Sr2Pd3In6 in P-62m was studied in r²SCAN, where its unscreened Drude plasma energy equals 4.54 eV, its lowest principal unscreened plasma frequency equals 4.29 eV, its lowest bulk plasmon energy equals 10.98 eV, its localised surface plasmon Q factor (−ε_1/ε_2) for 633 nm light equals 0.95, its α_s (opaque sample) equals 32 % and its visible light transmittance of a 10 nm film equals 32 %.
Y4Co3Ga16 in P4/mmm was studied in r²SCAN, where its unscreened Drude plasma energy equals 2.72 eV, its lowest principal unscreened plasma frequency equals 1.52 eV, its lowest bulk plasmon energy equals 14.80 eV, its α_s (opaque sample) equals 41 %, its visible light transmittance of a 10 nm film equals 14 % and its width of the photon-energy range with hyperbolic dispersion equals 0.00 eV.
La2Ir4ZnSi3 in P-4m2 was studied in r²SCAN, where its unscreened Drude plasma energy equals 3.67 eV, its lowest principal unscreened plasma frequency equals 2.85 eV, its lowest bulk plasmon energy equals 16.18 eV, its α_s (opaque sample) equals 46 %, its visible light transmittance of a 10 nm film equals 22 % and its width of the photon-energy range with hyperbolic dispersion equals 0.00 eV.
Hf4PtZn3 in Pmm2 was studied in r²SCAN, where its unscreened Drude plasma energy equals 3.32 eV, its lowest principal unscreened plasma frequency equals 1.90 eV, its lowest bulk plasmon energy equals 15.07 eV, its localised surface plasmon Q factor (−ε_1/ε_2) for 633 nm light equals 0.29, its α_s (opaque sample) equals 42 % and its visible light transmittance of a 10 nm film equals 35 %.
Within r²SCAN+rVV10, Sn6P2Se3S in C2/m is found to have an unscreened Drude plasma energy of 4.21 eV, a lowest principal unscreened plasma frequency of 3.66 eV, a lowest bulk plasmon energy of 16.02 eV, an α_s (opaque sample) of 41 %, a visible light transmittance of a 10 nm film of 8 % and a width of the photon-energy range with hyperbolic dispersion of 0.00 eV.
Ca3Ni2Sn4 in C2/m was studied in r²SCAN, where its unscreened Drude plasma energy equals 3.30 eV, its lowest principal unscreened plasma frequency equals 2.00 eV, its lowest bulk plasmon energy equals 13.08 eV, its α_s (opaque sample) equals 49 %, its visible light transmittance of a 10 nm film equals 32 % and its width of the photon-energy range with hyperbolic dispersion equals 0.00 eV.
Cs3Cu2CdBr9 in P-3m1 was studied in r²SCAN+U+rVV10, where its unscreened Drude plasma energy equals 1.62 eV, its lowest principal unscreened plasma frequency equals 1.46 eV, its lowest bulk plasmon energy equals 1.44 eV, its width of the transparency window above the plasmon equals 0.00 eV, its α_s (opaque sample) equals 76 % and its visible light transmittance of a 10 nm film equals 97 %.
Within r²SCAN, MnRuPdGa in F-43m is found to have an unscreened Drude plasma energy of 3.37 eV, a lowest bulk plasmon energy of 14.03 eV, an α_s (opaque sample) of 46 %, a visible light transmittance of a 10 nm film of 21 % and an interband ε_2 averaged over 800–2500 nm of 34.
Zn3Al5 in P-1 was studied in r²SCAN, where its unscreened Drude plasma energy equals 7.39 eV, its lowest principal unscreened plasma frequency equals 6.51 eV, its lowest bulk plasmon energy equals 14.67 eV, its localised surface plasmon Q factor (−ε_1/ε_2) for 633 nm light equals 1.8, its α_s (opaque sample) equals 12 % and its visible light transmittance of a 10 nm film equals 8 %.
Within r²SCAN, CaMgPtGa2 in Imm2 is found to have an unscreened Drude plasma energy of 5.82 eV, a lowest principal unscreened plasma frequency of 5.14 eV, a lowest bulk plasmon energy of 12.35 eV, a localised surface plasmon Q factor (−ε_1/ε_2) for 633 nm light of 0.51, an α_s (opaque sample) of 33 % and a visible light transmittance of a 10 nm film of 28 %.
Within r²SCAN, Ba4Cu3Al in Pmm2 is found to have an unscreened Drude plasma energy of 2.41 eV, a lowest principal unscreened plasma frequency of 1.80 eV, a lowest bulk plasmon energy of 8.05 eV, a localised surface plasmon Q factor (−ε_1/ε_2) for 633 nm light of 0.11, an α_s (opaque sample) of 46 % and a visible light transmittance of a 10 nm film of 35 %.
Within r²SCAN, NbPtAl in P63/mmc is found to have an unscreened Drude plasma energy of 5.34 eV, a lowest principal unscreened plasma frequency of 4.02 eV, a lowest bulk plasmon energy of 19.21 eV, a localised surface plasmon Q factor (−ε_1/ε_2) for 633 nm light of 0.25, an α_s (opaque sample) of 35 % and a visible light transmittance of a 10 nm film of 20 %.
Hf2WZn in P4/mmm was studied in r²SCAN, where its unscreened Drude plasma energy equals 4.74 eV, its lowest principal unscreened plasma frequency equals 3.89 eV, its lowest bulk plasmon energy equals 19.32 eV, its α_s (opaque sample) equals 46 %, its visible light transmittance of a 10 nm film equals 29 % and its width of the photon-energy range with hyperbolic dispersion equals 0.00 eV.
Within r²SCAN, Ti3Si in P63/mmc is found to have an unscreened Drude plasma energy of 2.86 eV, a lowest principal unscreened plasma frequency of 2.51 eV, a lowest bulk plasmon energy of 17.18 eV, an α_s (opaque sample) of 41 %, a visible light transmittance of a 10 nm film of 19 % and a width of the photon-energy range with hyperbolic dispersion of 0.00 eV.
Mg4In3Sn in Pmma was studied in r²SCAN, where its unscreened Drude plasma energy equals 7.19 eV, its lowest principal unscreened plasma frequency equals 6.53 eV, its lowest bulk plasmon energy equals 11.82 eV, its localised surface plasmon Q factor (−ε_1/ε_2) for 633 nm light equals 1.2, its α_s (opaque sample) equals 15 % and its visible light transmittance of a 10 nm film equals 14 %.
Within r²SCAN, Sr2AuIn7 in P-4m2 is found to have an unscreened Drude plasma energy of 4.43 eV, a lowest principal unscreened plasma frequency of 2.31 eV, a lowest bulk plasmon energy of 10.97 eV, a localised surface plasmon Q factor (−ε_1/ε_2) for 633 nm light of 0.18, an α_s (opaque sample) of 37 % and a visible light transmittance of a 10 nm film of 19 %.
BaPd6Au6 in Immm was studied in r²SCAN, where its unscreened Drude plasma energy equals 4.21 eV, its lowest principal unscreened plasma frequency equals 3.94 eV, its localised surface plasmon Q factor (−ε_1/ε_2) for 633 nm light equals 0.35, its α_s (opaque sample) equals 39 %, its visible light transmittance of a 10 nm film equals 34 % and its width of the photon-energy range with hyperbolic dispersion equals 0.00 eV.
Within r²SCAN, Zr2InSb2 in P4/mbm is found to have an unscreened Drude plasma energy of 2.61 eV, a lowest principal unscreened plasma frequency of 2.47 eV, a lowest bulk plasmon energy of 15.59 eV, an α_s (opaque sample) of 50 %, a visible light transmittance of a 10 nm film of 24 % and a width of the photon-energy range with hyperbolic dispersion of 0.00 eV.
Within r²SCAN, RhIrGa2 in P4/mmm is found to have an unscreened Drude plasma energy of 5.03 eV, a lowest principal unscreened plasma frequency of 4.90 eV, a lowest bulk plasmon energy of 19.79 eV, an α_s (opaque sample) of 47 %, a visible light transmittance of a 10 nm film of 27 % and a width of the photon-energy range with hyperbolic dispersion of 0.00 eV.
Within r²SCAN, B19 MgCd is found to have an unscreened Drude plasma energy of 6.85 eV, a lowest principal unscreened plasma frequency of 6.20 eV, a lowest bulk plasmon energy of 9.18 eV, a localised surface plasmon Q factor (−ε_1/ε_2) for 633 nm light of 1.5, an α_s (opaque sample) of 17 % and a visible light transmittance of a 10 nm film of 15 %.
Within r²SCAN, CaLaPdAg in F-43m is found to have an unscreened Drude plasma energy of 4.57 eV, a lowest bulk plasmon energy of 9.79 eV, a localised surface plasmon Q factor (−ε_1/ε_2) for 633 nm light of 0.01, an α_s (opaque sample) of 44 %, a visible light transmittance of a 10 nm film of 33 % and an interband ε_2 averaged over 800–2500 nm of 25.
Within r²SCAN, Ca2Pd4GaSn3 in P-4m2 is found to have an unscreened Drude plasma energy of 5.30 eV, a lowest principal unscreened plasma frequency of 4.35 eV, a lowest bulk plasmon energy of 12.52 eV, a localised surface plasmon Q factor (−ε_1/ε_2) for 633 nm light of 1.4, an α_s (opaque sample) of 29 % and a visible light transmittance of a 10 nm film of 45 %.
Within r²SCAN, ScZr3 in Imm2 is found to have an unscreened Drude plasma energy of 2.98 eV, a lowest principal unscreened plasma frequency of 2.32 eV, a lowest bulk plasmon energy of 7.27 eV, a localised surface plasmon Q factor (−ε_1/ε_2) for 633 nm light of 0.00, an α_s (opaque sample) of 39 % and a visible light transmittance of a 10 nm film of 17 %.
Within r²SCAN, Hf3Zr2As2 in C2/m is found to have an unscreened Drude plasma energy of 2.86 eV, a lowest principal unscreened plasma frequency of 2.41 eV, a lowest bulk plasmon energy of 18.55 eV, an α_s (opaque sample) of 45 %, a visible light transmittance of a 10 nm film of 24 % and a width of the photon-energy range with hyperbolic dispersion of 0.00 eV.